First-principles data

| Compound | Symmetry | Case | Functional | Remark | Result | experiment |
|---|---|---|---|---|---|---|
| CuCm2(SO4)2(TeO3)2 | P-1 | - | r2SCAN | - | E_hull 0.0 meV per atom; atomization energy per atom 4.85 eV per atom; density 6.23 g/cm^3; total moment μ_tot 0.00 μB per formula unit; formation enthalpy with spin-orbit coupling -1.900 eV per atom | - |
| Na2Mg5(PO4)4 | P-1 | - | r2SCAN+U, scaled to measurement | - | r²SCAN+U emission energy E_em of Mn²⁺ 1.89 eV | - |
| Sn3Nb2S6Se4 | P3m1, No. 156 | - | r2SCAN+rVV10 | - | ΔE_f -0.72 eV per atom | - |
| NbRb2Cl4Br2 | I4/mmm, No. 139 | - | PBEsol | - | ΔE_f -1.60 eV per atom | - |
| AgLaTe2 | P21/c, No. 14 | - | r2SCAN+rVV10 shifted to the HSE06 gap | - | refractive index in the long-wavelength limit 2.94; electronic part of the relative permittivity (ε_el) 8.64; refractive index at 589 nm 3.72; long-wavelength refractive-index anisotropy 0.130; birefringence at 589 nm 0.534; optical absorption edge at 1 μm⁻¹ (direct transitions only) 2.10 eV | - |
| ordered Sr0.5Ca0.5Ir2 | F-43m, No. 216 | - | r2SCAN | - | magnetization M 0.16 Bohr magnetons per atom | - |
| GaCoCr2 | P2/m, No. 10 | - | r2SCAN | - | density 7.66 g/cm^3; signed distance to the hull of all other phases (positive above) 21 meV per atom; atomization energy per atom 3.71 eV per atom; DOS at E_F 0.40 per eV per atom | - |
| CdRh3La2 | R-3m, No. 166 | on the lattice of La2Rh3Zn | vdW-DF3-opt1 | - | calculated bandgap 0.00 eV | - |
| CsSbF4 | C2, No. 5 | O-for-F substitution (1-fold site), 1 in 16 | r2SCAN+D3(BJ) | - | energy of substitution 2.49 eV | - |
| YNi2Zn | Pmma | +1.2% shear strain between [100] and [001] | PET-OMat-S (machine-learned potential) | - | E(ε) − E(0) 0.122 meV per atom; shear stress 0.221 GPa | - |
| GaCu3La2 | Pmm2, No. 25 | - | r2SCAN | - | ħω_p 3.74 eV; rms electron group velocity at E_F 4.51 ×10⁵ m/s; λ × ρ_0 16.9 ×10⁻¹⁶ Ω m²; lowest free-carrier plasma energy 2.95 eV; maximum plasma frequency 4.20 eV; product of bulk resistivity and mean free path (ρ_0λ) along the optimal axis 14.2 ×10⁻¹⁶ Ω m² | - |
| PdRh7 | Fm-3m, No. 225 | - | r2SCAN | - | average atomic basin volume of rhodium from Bader analysis 13.9 Å^3; average atomic basin volume of palladium from Bader analysis 13.7 Å^3 | - |
| SnSb11 | P3m1, No. 156 | - | r2SCAN+rVV10 | - | resistivity–mean free path product along the worst axis 49.5 ×10⁻¹⁶ Ω m² | - |
| V5MoFe2 | I4/mmm | (110) surface, ending in V2Fe2 over V3Mo | r2SCAN | - | WF 4.53 eV | - |
| NiRuGa2 | Fm-3m | - | r2SCAN | - | Ni 3d PDOS at E_F (states/eV/Ni atom) 0.58; Ru 4d PDOS at E_F (states/eV/Ru atom) 0.73; Ga 4s PDOS at E_F (states/eV/Ga atom) 0.023; Ga 4p PDOS at E_F (states/eV/Ga atom) 0.16 | - |
| Ni2VGa | P4/mmm | - | r2SCAN | - | average atomic basin volume of nickel from Bader analysis 13.0 Å^3; average atomic basin volume of vanadium from Bader analysis 10.4 Å^3; average atomic basin volume of gallium from Bader analysis 11.7 Å^3 | - |
| WMnCaSrO6 | F-43m, No. 216 | - | r2SCAN+U | - | average on-site plus induced spin moment μ_s per Mn 5 μ_B | - |
| TlYGeI6 | P312, No. 149 | - | PBEsol | - | average electron effective mass 0.72 m0 | - |
| InPdIrHf | F-43m, No. 216 | - | r2SCAN | - | number of electrons in occupied 5s states per In atom 1.1; occupied In 5s band center relative to the Fermi level -6.96 eV; number of electrons in occupied 5p states per In atom 2.3; occupied In 5p band center relative to the Fermi level -3.86 eV | - |
| GaCu2Sr2Ge3 | Amm2, No. 38 | - | PET-OMAD-S (machine-learned potential) | - | ΔE_f -0.44 eV per atom | - |
| CrAgS2 | R-3m, No. 166 | - | r2SCAN | - | average atomic basin volume of silver from Bader analysis 24.4 Å^3; average atomic basin volume of chromium from Bader analysis 9.5 Å^3; average atomic basin volume of sulfur from Bader analysis 22.2 Å^3 | - |
| MnSO4 | F-43m | - | r2SCAN+U | - | E_hull 104 meV per atom; density 1.93 g/cm^3 | MnSO4 (α, Cmcm): density 3.46 g/cm³ (X-ray density, from lattice constants) |
| AgCu8Sc3 | P3m1, No. 156 | - | r2SCAN | - | minimum Cu–Cu interatomic distance 2.44 Å; closest Sc–Cu contact distance 2.78 Å; closest Cu–Ag contact distance 2.85 Å | - |
| Mo4Sc | I4/m, No. 87 | - | r2SCAN | - | minimum Mo–Mo interatomic distance 2.72 Å; closest Sc–Mo contact distance 2.85 Å | - |
| InAgTeSe | P1, No. 1 | - | LDA | - | near-Fermi-level density of states (DOS, window half-width ≈ 0.4 eV) 0.401 states/eV per atom; ΔH_mix relative to AgInSe2 (R-3m) and AgInTe2 (R-3m) 12.81 meV per atom | - |
| NpCu3Tl2F12 | R-3m, No. 166 | - | r2SCAN+U+rVV10 | - | E_hull 84 meV per atom; density 5.89 g/cm^3; formation enthalpy with spin-orbit coupling -2.398 eV per atom | - |
| FeMnY2O6 | P21/c, No. 14 | - | r2SCAN+U | - | highest magnetic moment on any atom 3.94 μ_B; energy gain of the FM state over the most stable alternative spin configuration -73 meV per magnetic atom | - |
| AlGaZr | Pnma, No. 62 | - | r2SCAN | - | number of electrons in occupied 3p states per Al atom 2.1; occupied Al 3p band center relative to the Fermi level -3.86 eV | - |
| (121)-oriented CoBrF surface | Pmn21, No. 31 | - | r2SCAN+rVV10 | perhaps lowered by a distortion | γ_surf 0.18 J m-2 | - |
| UAlBa2S6 | Fm-3m, No. 225 | - | r2SCAN | - | average Bader charge of Ba 1.57 e; average Bader charge of Al 2.39 e; average Bader charge of U 2.13 e; average Bader charge of S -1.28 e | - |
| (100)-oriented Ti2AlO5 surface | Cmcm, No. 63 | Ti2AlO5-terminated, with Ti2AlO5 beneath | r2SCAN | - | vertical relaxation of surface titanium (negative towards the centre of the slab) -0.06 Å; vertical relaxation of surface aluminum (negative towards the centre of the slab) -0.21 Å | - |
| PtSr2H4 | I4/mmm, No. 139 | Co-for-Pt substitution, 1 in 5 | r2SCAN+rVV10 | doubtful: differences from other cells or methods may come from unequal k-meshes, smearings or other settings | largest single-site spin moment (m_max) 1.121 μ_B | - |